Simulation summary

amorphous Sn$_{0.29}$Al$_{0.25}$In$_{0.24}$Ga$_{0.22}$O$_{1.65}$ by r²SCAN+rVV10 (remark: a learned potential made the glass) => harmonic heat capacity at 100 K 0.171 kJ/(kg K), harmonic heat capacity at 150 K 0.263 kJ/(kg K), harmonic heat capacity at 200 K 0.338 kJ/(kg K), harmonic heat capacity at 250 K 0.395 kJ/(kg K), harmonic heat capacity at 300 K 0.437 kJ/(kg K), harmonic heat capacity at 400 K 0.493 kJ/(kg K)
cubic Ca$_{6}$Sn$_{2}$NH (Fm-3m), (111) face by r²SCAN => surface ionisation energy 3.54 eV
rhombohedral Bi$_{2}$Se$_{2}$S (R3m) by r²SCAN => NLO coefficient d$_{powder}$ 93.8 pm/V, max. d$_{SHG}$ (all polarizations parallel) 138 pm/V, Miller coefficient 0.041 pm/V
1T-platinum(IV) sulfide, +0.75% shear strain between [1-100] and [0001] by HSE06+D3 => mean NN distance 2.370 angstrom, shortest S nearest-neighbour distance 2.370 angstrom, maximum first-shell S–neighbour separation r$_{max}$ 2.371 angstrom
triclinic Bi$_{4}$Cu$_{3}$V$_{2}$O$_{14}$ (P-1) by r²SCAN (remark: has imaginary modes) => wavenumber of the most imaginary phonon mode -28 1/cm, maximum phonon wavenumber 936 1/cm, highest longitudinal-optic mode frequency at the Brillouin zone centre 936 1/cm
tetragonal Sc$_{2}$MgAg (P4/mmm) by r²SCAN => scandium 3d density of states at the Fermi energy per eV per scandium atom 0.56, silver 4d density of states at the Fermi energy per eV per silver atom 0.049
tetragonal Ca$_{2}$Rh$_{3}$CuSb$_{4}$ (P-4m2) by r²SCAN => interband ε$_{2}$ at 3 eV 6.7, interband ε$_{2}$ at 5 eV 8.0
bodieite (Bi$_{2}$(SO$_{4}$)(TeO$_{3}$)$_{2}$) by r²SCAN => low-frequency dielectric constant 17.4
tetragonal KPdPSe$_{4}$ (I4/mcm) by r²SCAN+rVV10 => electron effective mass m* 0.52 mₑ
cubic MgPtSi (F-43m) by MS1 => density of states within about 0.2 eV of the Fermi energy 0.434 states/eV per atom, average Fermi velocity 9.043 10⁵ m/s
triclinic Li$_{4}$FeP$_{6}$O$_{18}$ (P1) by r²SCAN+U => magnetic moment on the iron atom 3.41 μB
rhombohedral Ti$_{4}$W$_{4}$C$_{5}$ (R3m) by r²SCAN+D3(BJ) => density of states within about 0.4 eV of the Fermi energy 0.436 states/eV per atom
trigonal CsTlTe (P3m1), (11-20) face, 14.9 Å film by r²SCAN+SOC => conduction band minimum below the vacuum level 1.94 eV
cubic TaNi$_{2}$Pb (Fm-3m) by r²SCAN => density of states within about 0.2 eV of the Fermi energy 0.419 states/eV per atom, average Fermi velocity 5.126 10⁵ m/s
mullite-type Bi$_{2}$Fe$_{4}$O$_{9}$ by a learned potential, on slabs that it relaxed and DFT didn't => area-weighted surface energy of the Wulff shape (MLIP-relaxed slabs, no DFT relaxation) 1.03 J/m2, area fraction of the dominant facet family in the Wulff shape (MLIP-relaxed slabs, no DFT relaxation) 24 %, equilibrium morphology flatness from MLFF-optimised slabs without DFT re-optimisation 1.04, Wulff shape elongation (MLIP-relaxed slabs, no DFT relaxation) 1, sphericity Ψ of the Wulff construction from slabs optimized with a machine-learned interatomic potential and not with DFT 0.93
tetragonal Ba$_{3}$SiS$_{5}$ (I4/mcm) by r²SCAN and r²SCAN+rVV10 => largest ω$_{LO}$ among the polar modes 576 1/cm
Ni$_{3}$Sn$_{4}$ (100) on a cubic ZnS (100) substrate by r²SCAN+rVV10 => minimum distance across the interface d$_{min}$ 2.15 angstrom
monoclinic Zn$_{2}$Sn$_{2}$Sb$_{3}$P (C2), at 300 K by r²SCAN+rVV10 => 100 × F$_{cubic}$/F$_{harmonic}$ at classical thermal displacements 18, percentage contribution of four-phonon processes to the scattering of heat-carrying phonons 13, percentage of lattice thermal conductivity from wave-like tunnelling 1
monoclinic BaCaGeS₄ (No. 11), free holes by r²SCAN with spin–orbit coupling => S at carrier concentration 1e+18 cm⁻³ and T = 600 K 659 μV K⁻¹, S at carrier concentration 1e+19 cm⁻³ and T = 600 K 461 μV K⁻¹, S at carrier concentration 1e+20 cm⁻³ and T = 600 K 266 μV K⁻¹, S at carrier concentration 1e+21 cm⁻³ and T = 600 K 85 μV K⁻¹
orthorhombic Mg$_{6}$Sn$_{5}$Bi (Immm) by r²SCAN => bandwidth of hyperbolic dispersion 0.00 eV, absorptive part ε$_{2}$ of the interband dielectric function averaged from 800 to 2500 nm 19
orthorhombic TeOF$_{2}$ (Pnna) by r²SCAN+rVV10 => hole mass along the a-axis 1.6 mₑ, hole effective mass along the c axis 2.5 mₑ, m$_{h}$* (∥ b) 2.9 mₑ
orthorhombic Sc$_{4}$CS$_{3}$ (Cmmm) by GGA-PBEsol => density of states within about 0.4 eV of the Fermi energy 0.317 states/eV per atom, Voigt–Reuss–Hill shear modulus 82.84 GPa, aggregate Young's modulus Y (VRH) 201.5 GPa, highest phonon frequency at q = 0 for the cell used in the calculation 470.5 1/cm, ν (Hill average) 0.216, longitudinal wave speed c$_{L}$ in a polycrystal 7.815 km s⁻¹
CdSb-type zinc monoarsenide by r²SCAN => heat of formation -0.20 eV per atom
tetragonal LaGaAsF (P4/nmm) by PET-MAD-S 1.6 (machine-learned potential) => volume 20.5 Å³ per atom
CsZnCrSe3 (P21/m) by r²SCAN with spin–orbit coupling => magnetic anisotropy energy density 0.029 MJ/m³, E$_{MCA}$ 0.029 meV per magnetic atom, spin magnetization μ₀M 0.22 T
tetragonal VO(PO$_{4}$) (vanadium oxyphosphate) (P4/n), sulfur atom occupying an oxygen lattice site (S$_\text{O}$), site 2c at 0.25 0.25 0.75, in the growth that favours it most by r²SCAN+rVV10 with HSE06 band edges => E$_{form}$ at the VBM (q = +4) -2.47 eV, E$_{form}$ at the VBM (q = +2) 0.42 eV, E$_{form}$ at the VBM (q = +1) 1.43 eV, E$_{form}$ at the VBM (q = 0) 2.44 eV
KCr3S5 (C2/m), at 600 K by r²SCAN => phonon frequency at 50% of cumulative κ$_{lat}$ (grain size 100 nm) 89 1/cm, phonon frequency at 90% of cumulative κ$_{lat}$ (grain size 100 nm) 196 1/cm
orthorhombic NaCaAsO$_{4}$ (Pnma), at 300 K by r²SCAN => median MFP of heat-carrying phonons 23 nm, median group velocity of heat-carrying phonons 2.9 km s⁻¹, thermal-conductivity-weighted median phonon lifetime 7.4 ps
rhombohedral SrRu$_{3}$O$_{12}$ (R3c) by r²SCAN (remark: has imaginary modes; may be too low, without LO-TO splitting) => maximum phonon wavenumber 971 1/cm
trigonal CsLaTe$_{2}$O$_{8}$ (P-3m1) by BEEF-vdW => bulk modulus 17 GPa
Ba2CaS3 (P-3m1), holes by r²SCAN with spin–orbit coupling => S at carrier concentration 1e+18 cm⁻³ and T = 900 K 757 μV K⁻¹, S at carrier concentration 1e+19 cm⁻³ and T = 900 K 559 μV K⁻¹, S at carrier concentration 1e+20 cm⁻³ and T = 900 K 364 μV K⁻¹, S at carrier concentration 1e+21 cm⁻³ and T = 900 K 188 μV K⁻¹
monoclinic Zn$_{3}$Te$_{2}$Se (Cc) by r²SCAN+rVV10 => d$_{NN}$(Zn–Se) 2.46 angstrom, d$_{NN}$(Zn–Te) 2.62 angstrom